When CrNi6In (space group P4/mmm) is calculated with r2SCAN, the energy above hull is 48 meV/atom, the cohesive energy is 4.23 eV/atom, the states at Fermi level is 0.99 per eV per atom, the unenhanced Sommerfeld coefficient is 18.64 mJ/(mol K²) and the density is 9.17 g/cm³.
When Ti2Rh5GaB2 (space group No. 127) is calculated with r2SCAN, the energy above hull is 19 meV/atom, the cohesive energy is 5.97 eV/atom, the states at Fermi level is 0.46 per eV per atom, the unenhanced Sommerfeld coefficient is 10.9 mJ/(mol K²) and the density is 9.28 g/cm³.
When Yb4O4Se3 (space group No. 12) is calculated with r2SCAN, the energy above hull is 0.0 meV/atom, the cohesive energy is 5.18 eV/atom, the states at Fermi level is 1.16 per eV per atom, the unenhanced Sommerfeld coefficient is 30.0 mJ/(mol K²), the density is 8.47 g/cm³ and the formation energy with spin-orbit coupling is -2.764 eV/atom. Measurements on Yb4O4Se3 (phase not stated) find a density of 8.78 g/cm³ (X-ray density).
When Mg3MnTe4 (space group Pmn21) is calculated with r2SCAN+rVV10, the vibrational entropy (50 K) is 57.6 J/(mol K), the vibrational entropy (100 K) is 130.4 J/(mol K), the vibrational entropy (200 K) is 240.0 J/(mol K), the vibrational entropy (298 K) is 312.8 J/(mol K), the vibrational entropy (600 K) is 448.0 J/(mol K) and the vibrational entropy (1000 K) is 549.6 J/(mol K).
When ruthenium monosulfide (RuS) (space group No. 129) is calculated with PBEsol+DMFT, the electronic heat capacity coefficient γ is 1.654 mJ/(mol K²).
We ran r2SCAN on SrMg4Au5 (space group No. 123) and found that its energy above hull is 46 meV/atom, its cohesive energy is 3.19 eV/atom, its states at Fermi level is 0.35 per eV per atom, its unenhanced Sommerfeld coefficient is 8.3 mJ/(mol K²), its density is 10.08 g/cm³ and its formation energy with spin-orbit coupling is -0.620 eV/atom.
When the RuRhCoAl (11-20) surface (space group No. 156) (5.4 Å film) is calculated with PBEsol+DMFT, the electronic heat capacity coefficient γ is 86.64 mJ/(mol K²).
When Ca2(O2)F2 (space group No. 194) is calculated with a learned potential, harmonic, at constant volume, without any electrons' part, on a structure that the potential relaxed and DFT didn't, the harmonic heat capacity at 298 K by a learned potential is 126.6 J/(mol K).